First-principles data

crystal & symmetry & lab value & method & result \\
\hline
Sc3Au4Si2 & C2/m & - & r2SCAN & E_hull 82 meV/atom; crystal binding energy relative to isolated atoms 4.65 eV/atom; density of states at the Fermi level 0.38 per eV per atom; bare electronic specific heat coefficient γ 8.01 mJ/(mol K²); ρ_calc 9.95 g/cc; E_form (SOC) -0.781 eV/atom \\
hexagonal GaNiV & P-62m & - & r2SCAN & E_hull 61 meV/atom; crystal binding energy relative to isolated atoms 4.34 eV/atom; density of states at the Fermi level 0.95 per eV per atom; bare electronic specific heat coefficient γ 6.72 mJ/(mol K²); ρ_calc 7.78 g/cc \\
orthorhombic Ir7Sc3B2 & Cmmm & - & r2SCAN & E_hull 107 meV/atom; crystal binding energy relative to isolated atoms 6.97 eV/atom; density of states at the Fermi level 0.45 per eV per atom; bare electronic specific heat coefficient γ 12.8 mJ/(mol K²); ρ_calc 14.44 g/cc; E_form (SOC) -0.743 eV/atom \\
Cr2Co5Ir & Amm2 & - & r2SCAN & E_hull 111 meV/atom; crystal binding energy relative to isolated atoms 4.67 eV/atom; density of states at the Fermi level 0.57 per eV per atom; bare electronic specific heat coefficient γ 10.72 mJ/(mol K²); ρ_calc 10.49 g/cc; E_form (SOC) 0.047 eV/atom \\
orthorhombic PtPdRhTi & Pmmm & - & r2SCAN & E_hull 31 meV/atom; crystal binding energy relative to isolated atoms 5.74 eV/atom; density of states at the Fermi level 0.80 per eV per atom; bare electronic specific heat coefficient γ 7.52 mJ/(mol K²); ρ_calc 12.92 g/cc; E_form (SOC) -0.760 eV/atom \\
hexagonal Ni9Sc5Si7 & P-6 & - & r2SCAN & E_hull 11 meV/atom; crystal binding energy relative to isolated atoms 5.33 eV/atom; density of states at the Fermi level 0.32 per eV per atom; bare electronic specific heat coefficient γ 16.0 mJ/(mol K²); ρ_calc 5.52 g/cc \\
cubic Ni4MnTa & F-43m & - & r2SCAN & E_hull 61 meV/atom; crystal binding energy relative to isolated atoms 5.23 eV/atom; density of states at the Fermi level 0.57 per eV per atom; bare electronic specific heat coefficient γ 8.10 mJ/(mol K²); ρ_calc 10.77 g/cc; E_form (SOC) -0.264 eV/atom \\
orthorhombic TlAg6O11N & Fmm2 & - & r2SCAN & E_hull 0.0 meV/atom; crystal binding energy relative to isolated atoms 3.20 eV/atom; density of states at the Fermi level 0.45 per eV per atom; bare electronic specific heat coefficient γ 20.3 mJ/(mol K²); ρ_calc 7.00 g/cc; E_form (SOC) -0.286 eV/atom \\
tetragonal Pd12ZrHf3 & P4/mmm & - & r2SCAN & E_hull 19 meV/atom; crystal binding energy relative to isolated atoms 5.48 eV/atom; density of states at the Fermi level 0.18 per eV per atom; bare electronic specific heat coefficient γ 6.7 mJ/(mol K²); ρ_calc 12.48 g/cc; E_form (SOC) -0.853 eV/atom \\
orthorhombic ZnZr5 & Cmmm & - & r2SCAN & E_hull 63 meV/atom; crystal binding energy relative to isolated atoms 5.03 eV/atom; density of states at the Fermi level 0.88 per eV per atom; bare electronic specific heat coefficient γ 12.36 mJ/(mol K²); ρ_calc 6.71 g/cc \\
monoclinic Ru2NiTlO8 & C2/m & - & r²SCAN+U & E_hull 115 meV/atom; density of states at the Fermi level 0.29 per eV per atom; bare electronic specific heat coefficient γ 8.3 mJ/(mol K²); ρ_calc 5.30 g/cc; E_form (SOC) -0.962 eV/atom \\
orthorhombic Ga3Rh2Ba & Cmcm & - & r2SCAN & E_hull 0.0 meV/atom; crystal binding energy relative to isolated atoms 4.29 eV/atom; density of states at the Fermi level 0.39 per eV per atom; bare electronic specific heat coefficient γ 5.58 mJ/(mol K²); ρ_calc 7.86 g/cc \\
rhombohedral ZnPtSrBa & R3m & - & r²SCAN+rVV10 & E_hull 0.0 meV/atom; crystal binding energy relative to isolated atoms 3.59 eV/atom; density of states at the Fermi level 0.51 per eV per atom; bare electronic specific heat coefficient γ 4.80 mJ/(mol K²); ρ_calc 5.83 g/cc; E_form (SOC) -0.571 eV/atom \\
monoclinic ScNiLaS3 & P21/m & - & r2SCAN & E_hull 83 meV/atom; crystal binding energy relative to isolated atoms 5.49 eV/atom; density of states at the Fermi level 0.18 per eV per atom; bare electronic specific heat coefficient γ 2.46 mJ/(mol K²); ρ_calc 4.74 g/cc \\
tetragonal Pt3SrP & P4/nmm & Sommerfeld coefficient = 12.7 mJ/(mol K²) (polycrystal, specific heat) & r2SCAN & E_hull 0.0 meV/atom; crystal binding energy relative to isolated atoms 5.38 eV/atom; density of states at the Fermi level 0.44 per eV per atom; bare electronic specific heat coefficient γ 5.20 mJ/(mol K²); ρ_calc 12.68 g/cc; E_form (SOC) -0.892 eV/atom \\
La2RuIn8 & P4/mmm & - & r2SCAN & E_hull 4 meV/atom; crystal binding energy relative to isolated atoms 3.52 eV/atom; density of states at the Fermi level 0.38 per eV per atom; bare electronic specific heat coefficient γ 10.0 mJ/(mol K²); ρ_calc 7.77 g/cc \\
rhombohedral Ag3Pt & R-3m & - & r2SCAN & E_hull 6 meV/atom; crystal binding energy relative to isolated atoms 3.61 eV/atom; density of states at the Fermi level 0.33 per eV per atom; bare electronic specific heat coefficient γ 3.12 mJ/(mol K²); ρ_calc 13.03 g/cc; E_form (SOC) -0.030 eV/atom \\
tetragonal Pd2LaGeP & I4mm & - & r2SCAN & E_hull 42 meV/atom; crystal binding energy relative to isolated atoms 4.88 eV/atom; density of states at the Fermi level 0.38 per eV per atom; bare electronic specific heat coefficient γ 4.50 mJ/(mol K²); ρ_calc 8.16 g/cc \\
Ti3Cu2In2 & Cmmm & - & r2SCAN & E_hull 52 meV/atom; crystal binding energy relative to isolated atoms 3.99 eV/atom; density of states at the Fermi level 0.45 per eV per atom; bare electronic specific heat coefficient γ 7.35 mJ/(mol K²); ρ_calc 7.08 g/cc \\
tetragonal CdAg2GeO4 & I-4 & - & r2SCAN & E_hull 72 meV/atom; crystal binding energy relative to isolated atoms 3.77 eV/atom; density of states at the Fermi level 0.018 per eV per atom; bare electronic specific heat coefficient γ 0.32 mJ/(mol K²); ρ_calc 6.93 g/cc \\
Fe2Pt & Fd-3m & - & r2SCAN & E_hull 90 meV/atom; crystal binding energy relative to isolated atoms 5.17 eV/atom; density of states at the Fermi level 0.47 per eV per atom; bare electronic specific heat coefficient γ 3.30 mJ/(mol K²); ρ_calc 13.1 g/cc; E_form (SOC) -0.151 eV/atom \\
CoRh3Ir12 & P4/mmm & - & r2SCAN & E_hull 19 meV/atom; crystal binding energy relative to isolated atoms 6.66 eV/atom; density of states at the Fermi level 0.89 per eV per atom; bare electronic specific heat coefficient γ 33.6 mJ/(mol K²); ρ_calc 19.91 g/cc; E_form (SOC) -0.012 eV/atom \\
ScFeC2 & Amm2 & - & r2SCAN & E_hull 74 meV/atom; crystal binding energy relative to isolated atoms 6.24 eV/atom; density of states at the Fermi level 0.33 per eV per atom; bare electronic specific heat coefficient γ 3.08 mJ/(mol K²); ρ_calc 4.87 g/cc \\
orthorhombic Pt10LaSr & Pmmm & - & r2SCAN & E_hull 0.0 meV/atom; crystal binding energy relative to isolated atoms 5.93 eV/atom; density of states at the Fermi level 0.64 per eV per atom; bare electronic specific heat coefficient γ 18.2 mJ/(mol K²); ρ_calc 16.13 g/cc; E_form (SOC) -0.691 eV/atom \\
hexagonal Al3RuSc3Ge2 & P-62m & - & r2SCAN & E_hull 0.0 meV/atom; crystal binding energy relative to isolated atoms 4.95 eV/atom; density of states at the Fermi level 0.23 per eV per atom; bare electronic specific heat coefficient γ 4.86 mJ/(mol K²); ρ_calc 4.90 g/cc \\
tetragonal Ga4Au3NiCa2 & P-4m2 & - & r2SCAN & E_hull 69 meV/atom; crystal binding energy relative to isolated atoms 3.60 eV/atom; density of states at the Fermi level 0.42 per eV per atom; bare electronic specific heat coefficient γ 9.9 mJ/(mol K²); ρ_calc 8.70 g/cc; E_form (SOC) -0.577 eV/atom \\
monoclinic MnAs2 & C2/m & - & r2SCAN & E_hull 209 meV/atom; crystal binding energy relative to isolated atoms 3.08 eV/atom; density of states at the Fermi level 0.34 per eV per atom; bare electronic specific heat coefficient γ 2.40 mJ/(mol K²); ρ_calc 6.68 g/cc \\
orthorhombic Ni2YCa & Amm2 & - & r2SCAN & E_hull 76 meV/atom; crystal binding energy relative to isolated atoms 4.08 eV/atom; density of states at the Fermi level 0.61 per eV per atom; bare electronic specific heat coefficient γ 5.76 mJ/(mol K²); ρ_calc 4.91 g/cc \\
orthorhombic PdNi3N & Cmmm & - & r2SCAN & E_hull 42 meV/atom; crystal binding energy relative to isolated atoms 4.54 eV/atom; density of states at the Fermi level 0.95 per eV per atom; bare electronic specific heat coefficient γ 11.15 mJ/(mol K²); ρ_calc 9.20 g/cc \\
monoclinic Ga3Au9La & C2/m & - & r2SCAN & E_hull 35 meV/atom; crystal binding energy relative to isolated atoms 3.66 eV/atom; density of states at the Fermi level 0.31 per eV per atom; bare electronic specific heat coefficient γ 9.6 mJ/(mol K²); ρ_calc 14.63 g/cc; E_form (SOC) -0.335 eV/atom \\
Sc5Ru4In & P4/mmm & - & r2SCAN & E_hull 2 meV/atom; crystal binding energy relative to isolated atoms 5.38 eV/atom; density of states at the Fermi level 0.53 per eV per atom; bare electronic specific heat coefficient γ 12.5 mJ/(mol K²); ρ_calc 7.05 g/cc \\
AuRhSnSe3 & Cmcm & - & r2SCAN & E_hull 90 meV/atom; crystal binding energy relative to isolated atoms 3.63 eV/atom; density of states at the Fermi level 0.37 per eV per atom; bare electronic specific heat coefficient γ 5.28 mJ/(mol K²); ρ_calc 7.89 g/cc; E_form (SOC) -0.342 eV/atom \\